When La5SeS4 (Immm) is calculated with r2SCAN+rVV10, the d_NN(La–S) is 2.91 Å and the d_NN(La–Se) is 2.96 Å.
When Ac₂FNO (P3m1, trigonal) is calculated with r2SCAN meta-GGA, the formation enthalpy is -3.0 eV/atom.
We ran HSE06 hybrid DFT on a Se vacancy (V_Se) in ordered Sb₂Se₀.₇₅S₂.₂₅ (P-1, triclinic) (site 2i at 0.27 0.3 0.29) (remark: further charges may be stable) and found that its (2+/0) charge transition level above the VBM is 1.06 eV and its (2+/0) charge transition level below the CBM is 0.62 eV.
We ran GGA-PBEsol on VCo6Ge (P4/mmm) (-1.5% biaxial strain in the (001) plane, other dimensions held) and found that its mean nearest-neighbor separation is 2.433 Å, its minimum first-shell coordination distance d_min of Co is 2.427 Å and its longest Co–X distance (X = first-shell neighbor) is 2.474 Å.
When ordered Ba₀.₅Sr₀.₅Cl₂ (R-3m, rhombohedral) is calculated with r2SCAN+rVV10, the energy above the convex hull is 22 meV atom⁻¹, the cohesive energy is 4.53 eV/atom and the crystal density is 3.37 g/cm³.
When AgBr₃Cd (P2₁/m, monoclinic) is calculated with r2SCAN+rVV10, the formation enthalpy is -0.8 eV/atom.
When zinc silicon nitride (Pmc2₁, orthorhombic) is calculated with HSE06 hybrid DFT, the calculated direct band gap is 4.23 eV, the crystal density is 4.91 g/cm³ and the ΔE vs. competing phases is 55 meV atom⁻¹.
When O₂RbSb (C2/c, monoclinic) is calculated with r2SCAN meta-GGA, the average self-force constant of Rb is 38 N/m, the average self-force constant of Sb is 331 N/m and the average self-force constant of O is 167 N/m.
When ordered CuSe₁.₅S₀.₅ (Pm, monoclinic) is calculated with r2SCAN meta-GGA, the elastic stiffness C11 is 138 GPa, the elastic stiffness C12 is 48.8 GPa, the elastic stiffness C13 is 68.3 GPa, the elastic stiffness C22 is 105 GPa, the elastic stiffness C23 is 56.0 GPa and the elastic stiffness C33 is 95.2 GPa.
When valence-band holes in BiMgO₃ (R3, rhombohedral) is calculated with r2SCAN + SOC (remark: The undoped crystal's own electrons and holes change the coefficient by 10 μV/K or more up to 10¹⁸ per cm³ at 900 K, and the second set's often at heavier doping and lower temperature too. Those values hang on the gap, and on giving electrons and holes the same relaxation time. r2SCAN usually makes a gap too narrow. HSE06 gives these bands a gap of 1.97 eV), the 300 K Seebeck coefficient when doped to 1e+18 carriers per cubic centimeter is 697 uV/K, the 300 K Seebeck coefficient when doped to 1e+19 carriers per cubic centimeter is 499 uV/K, the 300 K Seebeck coefficient when doped to 1e+20 carriers per cubic centimeter is 301 uV/K and the 300 K Seebeck coefficient when doped to 1e+21 carriers per cubic centimeter is 108 uV/K.
When Er₃FeGe₃ (Cmcm, orthorhombic) is calculated with r2SCAN meta-GGA, the Er 5d projected DOS at the Fermi level (states/eV per Er atom) is 0.75, the Fe 3d projected DOS at the Fermi level (states/eV per Fe atom) is 0.63, the Ge 4s projected DOS at the Fermi level (states/eV per Ge atom) is 0.016 and the Ge 4p projected DOS at the Fermi level (states/eV per Ge atom) is 0.16.
We ran r2SCAN meta-GGA on Ba₃Ga₂Si₃ (Cmcm, orthorhombic) and found that its mean ε2 over 800–2500 nm (interband only, no Drude term) is 21.
When Pt in place of Sc at the interface of Sc3Si5(11-20) on Si(001) (1.12×10¹⁴ per cm²) is calculated with HSE06 hybrid DFT (remark: another sort of site lies lower; an idealized interface; the same calculation in r2SCAN failed its lab check), the segregation energy from bulk Sc₃Si₅ is -1.01 eV and the dopant-induced shift of the electron Schottky barrier is 0.12 eV.
We ran r2SCAN meta-GGA on Hf4CoRu3 (Pmmm) and found that its formation enthalpy is -0.7 eV/atom.
When CB electrons in MgNaO₆WY (P2₁, monoclinic) is calculated with HSE06 + SOC (remark: The electrons are so heavy that they may hop rather than move in bands, which the calculation assumes), the peak thermoelectric power factor per relaxation time at 300 K is 7.3 ×10¹⁰ W/(m K² s), the peak thermoelectric power factor per relaxation time at 600 K is 11 ×10¹⁰ W/(m K² s) and the peak thermoelectric power factor per relaxation time at 900 K is 11 ×10¹⁰ W/(m K² s).
We ran HSE06 hybrid DFT on olivine-type CaGeMgO₄ and found that its calculated E_gap is 5.6 eV.
When CB electrons in Ag₂F₆Pt (R-3, rhombohedral) is calculated with r2SCAN + SOC (remark: The electrons are so heavy that they may hop rather than move in bands, which the calculation assumes), the 300 K Seebeck coefficient when doped to 1e+18 carriers per cubic centimeter is -770 uV/K, the 300 K Seebeck coefficient when doped to 1e+19 carriers per cubic centimeter is -571 uV/K, the 300 K Seebeck coefficient when doped to 1e+20 carriers per cubic centimeter is -374 uV/K and the 300 K Seebeck coefficient when doped to 1e+21 carriers per cubic centimeter is -180 uV/K.
When α-AgSbS2 (C2/c) is calculated with r2SCAN meta-GGA, the percentage change in lattice constant a for a volume change of 1% is 0.08, the percentage b-axis strain at 1% volumetric strain is 0.72 and the Δc/c (%) per 1% ΔV/V is 0.15.
When La8As4PS3 (R-3m) is calculated with r2SCAN+rVV10, the absorption cross section per unit volume of a small sphere in water from 400 to 700 nm is 9.7 μm²/μm³ and the absorption cross section per unit volume of a small sphere in water from 700 to 1350 nm is 17 μm²/μm³.
We ran r2SCAN+rVV10 on GeRb₂Te₃ (C2/m, monoclinic) and found that its VBM-referenced center of mass of the occupied Te 5s partial DOS is -10.08 eV, its number of electrons in occupied 5p states per Te atom is 4.6 and its VBM-referenced center of mass of the occupied Te 5p partial DOS is -1.40 eV.
When a (10-10)-oriented As₂La₂Pt surface (P6₃/mmc, hexagonal) (As (out of La₂As) termination above 2 La (out of La₂As) and Pt₂As₂) is calculated with r2SCAN+rVV10, the surface formation energy is 1.3 J/m^2.
We ran r2SCAN meta-GGA on HfIrPtRh (Pmmm, orthorhombic) and found that its 450 nm reflectance is 55 %, its 550 nm reflectance is 43 %, its 633 nm reflectance is 50 % and its 650 nm reflectance is 51 %.
We ran r2SCAN meta-GGA on YCoSn2 (Immm) and found that its ε_1 at 633 nm is 7.1 and its dielectric loss factor ε″ at 633 nm wavelength is 18.
When GeLi₂PbS₄ (I-42m, tetragonal) is calculated with PBE0, the volume is 21 Å³/atom.